DFT results

HfSi2GeO8 (Cmm2)
functional: LDA
unit-cell volume (24 atoms): 221.1 Å³

calcium copper iodide CaCuI3 (P-3m1)
functional: r2SCAN+rVV10
unit-cell volume (Z = 2): 342.1 Å³
volume per atom: 34.21 Å³

intermetallic ScPtGaAl (Amm2)
functional: r2SCAN
unit-cell volume (Z = 4): 273.0 Å³
volume per atom: 17.06 Å³

VZrSiGe (Pmm2)
functional: LDA
unit-cell volume: 124.7 Å³
number of atoms in the cell: 8
volume per atom: 15.59 Å³

intermetallic PdPtIn2 (P4/mmm)
functional: HSE06
unit-cell volume: 70.25 Å³
number of atoms in the cell: 4

Cr3Si-type SnMo3
functional: r2SCAN
unit-cell volume: 132.5 Å³
number of formula units Z: 2

Rb4GeS4 (P-43m)
functional: SevenNet-0 (machine-learned potential)
unit-cell volume (Z = 1): 312.8 Å³
volume per atom: 34.76 Å³

gadolinium chromium niobium nitride GdCrNbN4 (Amm2)
functional: r2SCAN
unit-cell volume (28 atoms): 312.2 Å³

Hf2TeSe4S2 (C2)
functional: r2SCAN+rVV10
unit-cell volume: 457.7 Å³
number of formula units Z: 2
volume per atom: 25.43 Å³

chalcopyrite GaAgS2 (I-42d)
functional: PBE
unit-cell volume: 357.4 Å³
number of formula units Z: 4

Fe2BiSbO6 (Cmc2_1)
functional: r2SCAN+U
unit-cell volume: 543.6 Å³
number of atoms in the cell: 40
volume per atom: 13.59 Å³

V2TeO6 (P4_2/mnm)
functional: HSE06
unit-cell volume: 190.8 Å³
number of atoms in the cell: 18